Calculated properties

When C4H6N4 (space group C2/c, monoclinic) is calculated with r2SCAN+rVV10, the formation energy relative to the convex hull is 179 meV atom⁻¹, the cohesive energy is 4.62 eV/atom and the mass density is 1.55 g/cc.
We ran r²SCAN on HgLi8 (space group I4/mmm, tetragonal) and found that its B0 is 18 GPa.
When NiRh2B2 (space group C2/c) is calculated with r²SCAN, the average partial charge on nickel by Bader partitioning is 0.09 e, the average partial charge on rhodium by Bader partitioning is -0.05 e and the average partial charge on boron by Bader partitioning is 0.00 e.
When TaTe4I (space group P-1, triclinic) is calculated with r2SCAN+rVV10, the elastic modulus c45 is -1.1 GPa, the elastic modulus c46 is -1.0 GPa and the elastic modulus c56 is 3.4 GPa.
We ran r²SCAN on Zn8Pd4Ba (space group I4/mmm, tetragonal) and found that its imaginary part of the interband dielectric function at 3 eV is 9.9 and its imaginary part of the interband dielectric function at 5 eV is 5.1.
We ran r2SCAN+SOC on CrTiS3 (space group R-3) and found that its m_orb(Ti) for M ∥ c is -0.014 Bohr magnetons and its orbital moment per Ti atom (M ∥ a) is -0.009 Bohr magnetons.
We ran r²SCAN on Ca3Ru2Ga9 (space group Immm) and found that its enthalpy of formation is -0.47 eV/atom.
We ran r²SCAN on Bi2CrTi4 (space group I4/mcm, tetragonal) and found that its B0 is 72 GPa.
We ran r²SCAN on In2Pd4YCa (space group P-6m2, hexagonal) and found that its imaginary part of the interband dielectric function at 3 eV is 7.6 and its imaginary part of the interband dielectric function at 5 eV is 5.3.
When Be2ZnTe3 (space group Imm2, orthorhombic) is calculated with r2SCAN+rVV10, the mass density is 5.34 g/cc, the energy relative to the most stable decomposition products is 9 meV atom⁻¹ and the cohesive energy is 3.30 eV/atom.
When hexagonal barium titanium selenide (under uniaxial strain of +2% in the [0001] direction) is calculated with rMS-RPBEl, the cell volume per atom is 27.4 Å³ per atom.
When HfSc3Rb3S8 (space group R-3m, rhombohedral) is calculated with r2SCAN+rVV10, the formation energy relative to the convex hull is 2 meV atom⁻¹, the cohesive energy is 5.11 eV/atom, the mass density is 3.64 g/cc and the ΔEf with SOC is -2.011 eV/atom.